Computed values

At the r2SCAN level, tetragonal NbVPt6 (space group P4/mmm) shows an energy above hull of 36 meV/atom, a cohesive energy of 6.24 eV/atom, a states at Fermi level of 0.46 per eV per atom, an unenhanced Sommerfeld coefficient of 8.56 mJ/(mol K²), a density of 17.79 g/cm³ and a formation energy with spin-orbit coupling of -0.569 eV/atom. According to r2SCAN+rVV10, glassy (SiO2)0.889(P2O5)0.111 (remark: a learned potential made the glass) has a vibrational entropy at 300 K of 1.71 k_B per atom and a zero-point energy of 106 meV/atom. According to r2SCAN, tetragonal Ba2Mn2OSe2F2 (space group I4/mmm) has a vibrational entropy (50 K) of 36.0 J/(mol K), a vibrational entropy (100 K) of 111.6 J/(mol K), a vibrational entropy (200 K) of 230.4 J/(mol K), a vibrational entropy (298 K) of 312.3 J/(mol K), a vibrational entropy (600 K) of 463.5 J/(mol K) and a vibrational entropy (1000 K) of 576.9 J/(mol K). According to PBEsol+DMFT, the (111) surface of Sc2Ni6B (space group Fm-3m) (8.6 Å film) has an electronic heat capacity coefficient γ of 13.185 mJ/(mol K²). According to r2SCAN+rVV10, amorphous Al56Hf39Ti5 oxide (remark: a learned potential made the glass) has a vibrational entropy at 300 K of 1.96 k_B per atom and a zero-point energy of 80.1 meV/atom. At the PBEsol+DMFT level, triclinic Pd2AgZn (space group P-1) shows an electronic heat capacity coefficient γ of 2.980 mJ/(mol K²). At the PBEsol+DMFT at 600 K with a fixed double counting level, Ca5Ni3 (space group C2/m) (double counting: fixed, bands: pbesol, kelvin: 600) shows a magnetic ions' share of the states at the poorer edge of the gap by DMFT, taken as 0 if there is no gap or a wide band sets it of 0.00 % and an electronic heat capacity coefficient by DMFT of 11.36 mJ/(mol K²). At the r2SCAN level, Ca3HfRh4 (space group P4/mmm) shows an energy above hull of 61 meV/atom, a cohesive energy of 4.82 eV/atom, a states at Fermi level of 0.40 per eV per atom, an unenhanced Sommerfeld coefficient of 7.52 mJ/(mol K²), a density of 7.79 g/cm³ and a formation energy with spin-orbit coupling of -0.524 eV/atom. At the PBEsol+DMFT level, tetragonal Ca2NbO4 (space group I4/mmm) (on the lattice of Sr2NbO4) shows an electronic heat capacity coefficient γ of 15.358 mJ/(mol K²). At the r2SCAN level, tetragonal Hf2CuIn (space group P4/mmm) shows an energy above hull of 101 meV/atom, a cohesive energy of 4.91 eV/atom, a states at Fermi level of 0.61 per eV per atom, an unenhanced Sommerfeld coefficient of 5.72 mJ/(mol K²), a density of 11.75 g/cm³ and a formation energy with spin-orbit coupling of -0.161 eV/atom. At the r2SCAN level, orthorhombic NbNiP (space group Pnma) shows an energy above hull of 0.0 meV/atom, a cohesive energy of 5.74 eV/atom, a states at Fermi level of 0.17 per eV per atom, an unenhanced Sommerfeld coefficient of 1.23 mJ/(mol K²) and a density of 7.86 g/cm³. At the r2SCAN level, Ta6Mo (space group I4/mmm) shows an energy above hull of 16 meV/atom, a cohesive energy of 7.68 eV/atom, a states at Fermi level of 1.11 per eV per atom, an unenhanced Sommerfeld coefficient of 18.41 mJ/(mol K²), a density of 15.88 g/cm³ and a formation energy with spin-orbit coupling of -0.062 eV/atom. At the r2SCAN level, hexagonal Zr6NiGe2 (space group P-62m) shows an energy above hull of 35 meV/atom, a cohesive energy of 5.78 eV/atom, a states at Fermi level of 0.98 per eV per atom, an unenhanced Sommerfeld coefficient of 20.79 mJ/(mol K²) and a density of 7.03 g/cm³. At the PBEsol+DMFT level, tetragonal Ta2Ni4Al3Ge3 (space group I4/mmm) shows an electronic heat capacity coefficient γ of 9.25 mJ/(mol K²). At the r2SCAN level, tetragonal FeNi4Pt4 (space group I4/mmm) shows an energy above hull of 68 meV/atom, a cohesive energy of 5.24 eV/atom, a states at Fermi level of 0.67 per eV per atom, an unenhanced Sommerfeld coefficient of 14.22 mJ/(mol K²), a density of 15.08 g/cm³ and a formation energy with spin-orbit coupling of -0.126 eV/atom. According to PBEsol+DMFT, monoclinic Ca4Ni4Pb (space group C2/m) has an electronic heat capacity coefficient γ of 17.244 mJ/(mol K²). At the r2SCAN+U level, monoclinic Ca2MnRhO6 (space group P21/m) shows a vibrational entropy (50 K) of 6 J/(mol K), a vibrational entropy (100 K) of 34 J/(mol K), a vibrational entropy (200 K) of 112 J/(mol K), a vibrational entropy (298 K) of 183 J/(mol K), a vibrational entropy (600 K) of 336 J/(mol K) and a vibrational entropy (1000 K) of 458 J/(mol K). According to r2SCAN, monoclinic YSbF8 (space group P21/m) has an isochoric heat capacity (50 K) of 43 J/(mol K), an isochoric heat capacity (100 K) of 101 J/(mol K), an isochoric heat capacity (200 K) of 171 J/(mol K), an isochoric heat capacity (298 K) of 204 J/(mol K), an isochoric heat capacity (600 K) of 236 J/(mol K) and an isochoric heat capacity (1000 K) of 244 J/(mol K). According to r2SCAN, SrAu4Bi (space group F-43m) has an energy above hull of 28 meV/atom, a cohesive energy of 3.40 eV/atom, a states at Fermi level of 0.35 per eV per atom, an unenhanced Sommerfeld coefficient of 4.86 mJ/(mol K²), a density of 13.61 g/cm³ and a formation energy with spin-orbit coupling of -0.438 eV/atom. According to r2SCAN, monoclinic Ir4Sn3Si (space group Pm) has an energy above hull of 92 meV/atom, a cohesive energy of 5.67 eV/atom, a states at Fermi level of 0.37 per eV per atom, an unenhanced Sommerfeld coefficient of 6.96 mJ/(mol K²), a density of 13.22 g/cm³ and a formation energy with spin-orbit coupling of -0.275 eV/atom. According to r2SCAN, harmonic, at constant volume, SrPdC4 (space group P6/mmm) has a harmonic heat capacity at 298 K by r2SCAN of 85.2 J/(mol K). According to r2SCAN, harmonic, at constant volume, Hf2Si (space group I4/mcm) (element: Hf) has a harmonic heat capacity at 298 K by r2SCAN of 68.7 J/(mol K). According to r2SCAN+rVV10, orthorhombic Ba3VS5 (space group Pnma) has an isochoric heat capacity (50 K) of 81.9 J/(mol K), an isochoric heat capacity (100 K) of 147.6 J/(mol K), an isochoric heat capacity (200 K) of 191.7 J/(mol K), an isochoric heat capacity (298 K) of 207.0 J/(mol K), an isochoric heat capacity (600 K) of 219.6 J/(mol K) and an isochoric heat capacity (1000 K) of 222.3 J/(mol K). According to r2SCAN, solid Au3In2 has a volume change on forming from the elements of 0.81 %, a heat of formation of -104.15 kJ/mol and an energy above competing phases of -3.55 kJ/mol. According to r2SCAN+rVV10, PtCrTe4 (space group P2/m) has an energy above hull of 10 meV/atom, a cohesive energy of 3.71 eV/atom, a states at Fermi level of 0.32 per eV per atom, an unenhanced Sommerfeld coefficient of 4.50 mJ/(mol K²), a density of 8.17 g/cm³ and a formation energy with spin-orbit coupling of -0.386 eV/atom. At the r2SCAN level, orthorhombic Au5Ga (space group Cmmm) shows an energy above hull of 49 meV/atom, a cohesive energy of 3.35 eV/atom, a states at Fermi level of 0.28 per eV per atom, an unenhanced Sommerfeld coefficient of 3.96 mJ/(mol K²), a density of 16.91 g/cm³ and a formation energy with spin-orbit coupling of -0.032 eV/atom. At the r2SCAN+rVV10 level, CaSc2Te4 (space group P2/m) shows an isochoric heat capacity (50 K) of 71.4 J/(mol K), an isochoric heat capacity (100 K) of 128.1 J/(mol K), an isochoric heat capacity (200 K) of 160.3 J/(mol K), an isochoric heat capacity (298 K) of 168.0 J/(mol K), an isochoric heat capacity (600 K) of 172.9 J/(mol K) and an isochoric heat capacity (1000 K) of 174.3 J/(mol K). According to PBEsol+DMFT, the (100) facet of tetragonal ScRu2Ga2 (space group P4/mbm) (3.5 Å film) has an electronic heat capacity coefficient γ of 7.010 mJ/(mol K²). At the r2SCAN level, orthorhombic LaRuSn (space group Pnma) shows an energy above hull of 62 meV/atom, a cohesive energy of 5.06 eV/atom, a states at Fermi level of 0.66 per eV per atom, an unenhanced Sommerfeld coefficient of 4.68 mJ/(mol K²), a density of 8.56 g/cm³ and a formation energy with spin-orbit coupling of -0.563 eV/atom. According to r2SCAN, Ba2Al3Si2 (space group C2/m) has an energy above hull of 107 meV/atom, a cohesive energy of 3.77 eV/atom, a states at Fermi level of 0.35 per eV per atom, an unenhanced Sommerfeld coefficient of 5.74 mJ/(mol K²) and a density of 3.66 g/cm³. At the PBEsol+DMFT level, the (10-10) facet of hexagonal ScTiIr (space group P-62m) (3.8 Å film) shows an electronic heat capacity coefficient γ of 11.100 mJ/(mol K²). At the r2SCAN, harmonic, at constant volume level, tetragonal CsTaTeO6 (space group P4122) (element: Cs) shows a harmonic heat capacity at 298 K by r2SCAN of 170.1 J/(mol K).